Crystal	Space group	Case	Theory	Remark	Result	observed
Mg3HfPd4	I4/mmm	-	r²SCAN	metallic, and in good metals electrons carry most of the heat	ratio of bulk to shear moduli (K/G) 3.34; longitudinal speed of sound 4.33 km/s; speed of sound (transverse waves) 2.00 km/s; mean sound velocity v_m 2.26 km/s; Debye temperature θ_D 264 K; minimal lattice thermal conductivity (k_min) 0.72 W/m·K	-
SrCoF4	P21	-	r2SCAN+U shifted to the HSE06 gap	-	refractive index n (λ → ∞) 1.50; ion-clamped dielectric constant 2.26; real refractive index (589 nm) 1.51; static electronic birefringence 0.024; birefringence at a wavelength of 589 nm 0.026; Abbe number V_d 80	SrCoF4 (phase not stated): refractive index = 1.492 (at 589 nm, middle principal value)
InGa2PBi2	P3m1	-	GGA-PBEsol	-	E_f 0.05 eV/atom	-
Sc3ZnAl2	P4/mmm	-	r²SCAN	-	CIE 1976 lightness 81; a* coordinate in CIELAB color space -1; CIELAB b* 4; chroma in the CIE L*a*b* colour space 4	-
La2NiGa6	Fm-3m	-	r²SCAN	-	ratio of absorption cross-section to particle volume for a small sphere suspended in water at wavelengths of 400 to 700 nm 12 μm²/μm³; ratio of absorption cross-section to particle volume for a small sphere suspended in water at wavelengths of 700 to 1350 nm 4.2 μm²/μm³	-
Ta2CoPt2CuAl2	P-4m2	-	N12	-	net magnetization 0.13 μ_B/atom	-
Ti6Ga2C	P4/mmm	-	r²SCAN	-	maximum magnetic moment on an individual atom 0.71 μB; J_s 0.00 T; absolute value of the spin polarization at E_F 0.00 %; min(E_non-FM) − E_FM -25 meV per magnetic atom	-
BaSr(SeO3)2	R-3	n-type conduction	HSE06 + SOC	-	Seebeck coefficient α for a doping density of 1e+18/cm³ at 600 K -777 μV/K; Seebeck coefficient α for a doping density of 1e+19/cm³ at 600 K -579 μV/K; Seebeck coefficient α for a doping density of 1e+20/cm³ at 600 K -380 μV/K; Seebeck coefficient α for a doping density of 1e+21/cm³ at 600 K -181 μV/K	-
Cs3BaMg2F9	P-3m1	-	r2SCAN shifted to the HSE06 gap	-	direct absorption onset at α = 1 μm⁻¹ 9.02 eV; computed blueshift of the absorption onset from the bandgap 0.20 eV; direct absorption onset at α = 10 μm⁻¹ 9.67 eV; 589 nm absorption coefficient due to k-conserving transitions 0.00 per μm; ideal solar conversion efficiency of a 0.5 micron thick PV cell without phonon-assisted absorption 0.0 %	-
Ta2Mo2O11	R-3m	-	HSE06	-	computed smallest direct gap 4.06 eV	-
Sr2RhAu3Ga4	P-4m2	-	r²SCAN	metallic, and in good metals electrons carry most of the heat	ratio of bulk to shear moduli (K/G) 4.93; longitudinal speed of sound 3.32 km/s; speed of sound (transverse waves) 1.33 km/s; mean sound velocity v_m 1.50 km/s; Debye temperature θ_D 163 K; minimal lattice thermal conductivity (k_min) 0.44 W/m·K	-
Ti2Ag	I4/mmm	-	HSE06	-	softest optical mode frequency at q = 0 (negative if unstable) 129.0 cm^-1	-